r²SCAN+U gives CrBiGeO₆ (P4₂nm, #102) a C_v(50 K) of 17.1 J/(mol K), a C_v(100 K) of 57.6 J/(mol K), a C_v(200 K) of 125.1 J/(mol K), a C_v(298 K) of 164.7 J/(mol K), a C_v(600 K) of 205.2 J/(mol K) and a C_v(1000 K) of 216.9 J/(mol K).
DFT-r2SCAN predicts that Lu₄O (Pm3̄m, #221) has an average linear thermal expansion coefficient at 300 K of 16.19 ×10⁻⁶ K⁻¹, a mean Gruneisen parameter ⟨γ⟩ (300 K) of 1.872, a C_p at 300 K of 127.55 J/(mol K) and an absolute entropy at 298.15 K of 216.25 J/(mol K).
DFT-r2SCAN gives CrMnPt6 (P-6m2) an energy above the convex hull of 72 meV/atom, a cohesive energy of 5.45 eV/atom, an electronic DOS g(E_F) of 1.08 per eV per atom, a band-structure Sommerfeld coefficient γ_band of 20.40 mJ/(mol K²), a D_calc of 17.69 g cm⁻³ and a formation energy with SOC of -0.337 eV/atom.
r²SCAN+rVV10 gives Cu3(TeO3)2Br2 (C2/m) a S_vib(50 K) of 53 J/(mol K), a S_vib(100 K) of 135 J/(mol K), a S_vib(200 K) of 266 J/(mol K), a S_vib(298 K) of 365 J/(mol K), a S_vib(600 K) of 566 J/(mol K) and a S_vib(1000 K) of 725 J/(mol K).
r²SCAN+rVV10 gives Hf–Ta–La–O glass (26.2 at.% Hf, 4.9 at.% Ta, 1.6 at.% La and 67.2 at.% O) (remark: a learned potential made the glass) a S_vib at T = 300 K of 2.47 k_B per atom and a zero-point vibrational energy of 67.8 meV/atom.
PBEsol+DMFT gives Ti₄N (Cmmm, #65) a γ of 8.745 mJ/(mol K²).
PBEsol+DMFT gives NiHfSr₂O₆ (P4/mmm, #123) (-0.75% biaxial strain in the (110) plane) a γ of 4.27 mJ/(mol K²).
r²SCAN+U gives o-MnTbO₃ a C_v(50 K) of 14.5 J/(mol K), a C_v(100 K) of 39.0 J/(mol K), a C_v(200 K) of 78.5 J/(mol K), a C_v(298 K) of 98.5 J/(mol K), a C_v(600 K) of 117.0 J/(mol K) and a C_v(1000 K) of 122.0 J/(mol K).
DFT-r2SCAN gives PuH₂CP₂O₆ (C2/m, #12) a S_vib(50 K) of 13 J/(mol K), a S_vib(100 K) of 47 J/(mol K), a S_vib(200 K) of 115 J/(mol K), a S_vib(298 K) of 174 J/(mol K), a S_vib(600 K) of 318 J/(mol K) and a S_vib(1000 K) of 446 J/(mol K).
r²SCAN+rVV10 gives Pb–O–Ga glass (27.3 at.% Pb, 54.5 at.% O and 18.2 at.% Ga) (remark: a learned potential made the glass) a S_vib at T = 300 K of 3.48 k_B per atom and a zero-point vibrational energy of 52.7 meV/atom.
DFT-r2SCAN gives Lu2Cr2C3 (C2/m) an energy above the convex hull of 0.0 meV/atom, a cohesive energy of 5.87 eV/atom, an electronic DOS g(E_F) of 0.35 per eV per atom, a band-structure Sommerfeld coefficient γ_band of 5.81 mJ/(mol K²) and a D_calc of 9.15 g cm⁻³.
DFT-r2SCAN gives ZrHf₃N (Pm3̄m, #221) a lowest zone-center optical phonon frequency (negative if imaginary) of 109.5 cm-1, an average linear thermal expansion coefficient at 300 K of 6.314 ×10⁻⁶ K⁻¹, a mean Gruneisen parameter ⟨γ⟩ (300 K) of 1.351, a C_p at 300 K of 116.25 J/(mol K) and an absolute entropy at 298.15 K of 168.90 J/(mol K).
harmonic phonons (r²SCAN, with PBEsol+U's Born charges) predicts that Mn5O8 (C2/m) has a vibrational entropy S_vib at 298 K (r2SCAN) of 205 J/(mol K), an isochoric heat capacity at 298 K from r2SCAN harmonic lattice dynamics of 237 J/(mol K), a highest zone-centre mode frequency from r²SCAN, neglecting LO–TO splitting of 688 cm-1, a largest imaginary phonon frequency (r2SCAN, given as negative, 0 if none) of 0 cm-1, a r2SCAN wavenumber of the lowest Γ-point optical phonon (negative when imaginary) of 175 cm-1 and an average phonon frequency ⟨ω⟩ calculated with r2SCAN of 396 cm-1.
DFT-r2SCAN predicts that L11 AgPd has an energy above the convex hull of 0.0 meV/atom, a cohesive energy of 3.56 eV/atom, an electronic DOS g(E_F) of 0.48 per eV per atom, a band-structure Sommerfeld coefficient γ_band of 2.28 mJ/(mol K²) and a D_calc of 11.15 g cm⁻³.
DFT-r2SCAN gives Ga₂FeLa (Cmcm, #63) an energy above the convex hull of 247 meV/atom, a cohesive energy of 3.94 eV/atom, an electronic DOS g(E_F) of 0.51 per eV per atom, a band-structure Sommerfeld coefficient γ_band of 4.80 mJ/(mol K²) and a D_calc of 6.82 g cm⁻³.
DFT-r2SCAN predicts that BaZnCO₃F₂ (P6₃/m, #176) has a C_v(50 K) of 35.2 J/(mol K), a C_v(100 K) of 80.8 J/(mol K), a C_v(200 K) of 125.6 J/(mol K), a C_v(298 K) of 146.4 J/(mol K), a C_v(600 K) of 176.0 J/(mol K) and a C_v(1000 K) of 188.8 J/(mol K).